Calculated properties

crystal	space group	theory	cell volume V (55 atoms) [Å³]
Ni17O32As6	#10	r2SCAN+U	564.9